Calculated properties

DFT (r2SCAN) run on Na4AuTl (Fmmm, orthorhombic) finished: width of hyperbolic range = 0.00 eV, mean interband ε2 from 800 to 2500 nm = 30
DFT (r2SCAN) run on Ba5AgIn4 (P4/mmm) finished: width of hyperbolic range = 0.00 eV, mean interband ε2 from 800 to 2500 nm = 27
DFT (r2SCAN) run on Sc4Rh2PdSn (R-3m) finished: width of hyperbolic range = 0.00 eV, mean interband ε2 from 800 to 2500 nm = 34
DFT (r2SCAN) run on BaMgPdAu (R3m, rhombohedral) finished: width of hyperbolic range = 0.00 eV, mean interband ε2 from 800 to 2500 nm = 32
DFT (r2SCAN) run on Mg6AgSn (P4/mmm, tetragonal) finished: width of hyperbolic range = 0.00 eV, mean interband ε2 from 800 to 2500 nm = 51
DFT (r2SCAN) run on NiRh5In6 (P2/m, monoclinic) finished: width of hyperbolic range = 0.00 eV, mean interband ε2 from 800 to 2500 nm = 19
DFT (r2SCAN) run on Mg7Pd (R-3m, rhombohedral) finished: width of hyperbolic range = 0.00 eV, mean interband ε2 from 800 to 2500 nm = 45
r2SCAN+rVV10 run on La6SbAs2S3 (C2/m, monoclinic) finished: width of hyperbolic range = 0.00 eV, mean interband ε2 from 800 to 2500 nm = 3.0